r²SCAN+rVV10 gives C6H14Cl2CuN6O4 (space group #14) a NN N–H separation of 1.01 Å, a NN C–H separation of 1.09 Å, a NN C–O separation of 1.23 Å, a NN C–N separation of 1.33 Å, a NN Cu–O separation of 1.94 Å and a NN H–Cl separation of 2.26 Å.

r²SCAN+U+rVV10 gives Co4(C2O4)(PO4)2·2H2O (space group #14) a NN H–O separation of 0.98 Å, a NN C–O separation of 1.25 Å, a NN P–O separation of 1.53 Å and a NN Co–O separation of 2.01 Å.

DFT (r2SCAN) gives AlAsO4 (space group I-4) a NN As–O separation of 1.67 Å and a NN Al–O separation of 1.75 Å.

DFT (r2SCAN) predicts that intermetallic HfPtCuAl (space group #216) has a NN Hf–Cu separation of 2.73 Å, a NN Hf–Pt separation of 2.73 Å and a NN Pt–Al separation of 2.73 Å.

DFT (r2SCAN) gives intermetallic BaSr5Pt3 (space group #10) a NN Sr–Pt separation of 3.02 Å and a NN Ba–Pt separation of 3.09 Å.

DFT (r2SCAN) gives intermetallic Ca2Au3ZnSn4 (space group #115) a NN Au–Sn separation of 2.64 Å, a NN Zn–Sn separation of 2.74 Å and a NN Ca–Sn separation of 3.39 Å.

r²SCAN+U+rVV10 predicts that silver copper chloride (Ag2Cu2Cl5) (space group #11) has a NN Cu–Cl separation of 2.18 Å and a NN Ag–Cl separation of 2.63 Å.

DFT (r2SCAN) gives intermetallic HfTa2Pd9 (space group #139) a NN Ta–Pd separation of 2.76 Å, a NN Hf–Pd separation of 2.77 Å and a shortest Pd–Pd bond length of 2.77 Å.

DFT (r2SCAN) predicts that scandium titanium zinc oxide (Sc2TiZnO) (space group #123) has a NN Ti–O separation of 2.08 Å, a NN Sc–O separation of 2.16 Å and a NN Sc–Zn separation of 3.00 Å.

r²SCAN+U gives strontium yttrium iron oxide (SrY3Fe4O12) (space group #6) a NN Fe–O separation of 1.95 Å, a NN Y–O separation of 2.26 Å and a NN Sr–O separation of 2.42 Å.

r²SCAN+rVV10 gives Bi-V a shortest Bi–Bi bond length of 3.41 Å.

r²SCAN+rVV10 predicts that cesium lanthanum actinium telluride (Cs4LaAc3Te8) (space group #166) has a NN La–Te separation of 3.27 Å, a NN Ac–Te separation of 3.34 Å and a NN Cs–Te separation of 3.82 Å.

DFT (r2SCAN) predicts that sodium yttrium bismuth oxide (Na4Y3BiO8) (space group #166) has a NN Y–O separation of 2.29 Å, a NN Bi–O separation of 2.38 Å and a NN Na–O separation of 2.46 Å.

DFT (r2SCAN) gives ScZrRhCu (space group F-43m) a NN Sc–Cu separation of 2.82 Å, a NN Sc–Rh separation of 2.82 Å and a NN Zr–Rh separation of 2.82 Å.

DFT (r2SCAN) predicts that cobalt nickel arsenide (CoNi14As) (space group #38) has a shortest Ni–Ni bond length of 2.45 Å, a NN Co–Ni separation of 2.46 Å and a NN Co–As separation of 2.47 Å.

r²SCAN+rVV10 gives potassium indium uranium chloride (KIn2UCl8) (space group #10) a NN U–Cl separation of 2.51 Å, a NN In–Cl separation of 2.78 Å and a NN K–Cl separation of 3.10 Å.

r²SCAN+rVV10 predicts that rubidium copper vanadium telluride (Rb2CuVTe4) (space group #70) has a NN V–Te separation of 2.51 Å, a NN Cu–Te separation of 2.58 Å and a NN Rb–Te separation of 3.66 Å.

DFT (r2SCAN) gives Mn4AlGeC2 (space group #187) a NN Mn–C separation of 1.97 Å, a NN Mn–Ge separation of 2.58 Å and a NN Mn–Al separation of 2.68 Å.

r²SCAN+U predicts that V2OF5 (space group #5) has a NN V–O separation of 1.64 Å and a NN V–F separation of 1.89 Å.

r²SCAN+U+rVV10 predicts that rubidium manganese bromide (Rb3MnBr7) (space group #127) has a NN Mn–Br separation of 2.47 Å and a NN Rb–Br separation of 3.46 Å.

DFT (r2SCAN) gives calcium manganese copper germanide (CaMnCuGe2) (space group #119) a NN Cu–Ge separation of 2.49 Å, a NN Mn–Ge separation of 2.49 Å and a NN Ca–Ge separation of 3.19 Å.

DFT (r2SCAN) gives manganese palladium antimonide (MnPd5Sb) (space group #123) a NN Pd–Sb separation of 2.65 Å, a NN Mn–Pd separation of 2.77 Å and a shortest Pd–Pd bond length of 2.77 Å.

DFT (r2SCAN) predicts that barium calcium tungsten nitride (BaCa2WN4) (space group #61) has a NN W–N separation of 1.86 Å, a NN Ca–N separation of 2.35 Å and a NN Ba–N separation of 2.72 Å.

DFT (r2SCAN) predicts that ScPd6Au2 (space group P42/mnm) has a NN Pd–Au separation of 2.78 Å and a NN Sc–Pd separation of 2.78 Å.